First-principles data

When TaV2N in C2/m is calculated with PBEsol+DMFT, the electronic heat capacity coefficient is 7.332 mJ/(mol K²).
We ran r²SCAN on GdY3Ag4 in P4/mmm and found that its ΔE_hull is 1 meV/atom, its E_coh is 3.79 eV per atom, its D(EF) is 0.56 per eV per atom, its bare Sommerfeld coefficient is 10.56 mJ/(mol K²) and its calculated density is 7.40 g/cm3.
We ran r2SCAN+rVV10 on amorphous titanium silicon lanthanum niobium oxide (Si/(Ti+Si+La+Nb) = 0.24, La/(Ti+Si+La+Nb) = 0.13, Nb/(Ti+Si+La+Nb) = 0.13) (remark: a learned potential made the glass) and found that its lattice vibrational entropy at 300 K is 2.12 k_B per atom and its ZPVE is 79.1 meV/atom.
We ran r²SCAN on LaNi2Ir in R3m and found that its ΔE_hull is 80 meV/atom, its E_coh is 5.47 eV per atom, its D(EF) is 0.65 per eV per atom, its bare Sommerfeld coefficient is 6.16 mJ/(mol K²), its calculated density is 9.87 g/cm3 and its formation energy E_f calculated with spin–orbit coupling (SOC) is -0.378 eV per atom.
We ran r²SCAN on TiFe₂P₂ in P3̄m1 and found that its ΔE_hull is 139 meV/atom, its E_coh is 4.80 eV per atom, its D(EF) is 0.65 per eV per atom, its bare Sommerfeld coefficient is 7.60 mJ/(mol K²) and its calculated density is 5.41 g/cm3.
We ran r2SCAN+rVV10 on CdIn₂SnAs₄ in I4̄2m and found that its V(300 K) is 28.20 Å³/atom, its theoretical density at a temperature of 300 K is 5.60 g/cm3, its bulk modulus K0 in the static approximation is 59 GPa, its incompressibility at 0 K is 58 GPa, its incompressibility at 300 K is 58 GPa and its heat capacity Cp at 300 K is 190.4 J/(mol K).
When SrCa2Zn2 in Cmmm is calculated with r2SCAN, harmonic, at constant volume, the harmonic vibrational heat capacity at 298 K calculated with r2SCAN is 121.5 J/(mol K).
When ZnRhB4C16N16 in C2/m is calculated with a learned potential, harmonic, at constant volume, without any electrons' part, on a structure that the potential relaxed and DFT didn't, the harmonic phonon heat capacity at 298 K calculated with a machine-learned potential is 608 J/(mol K).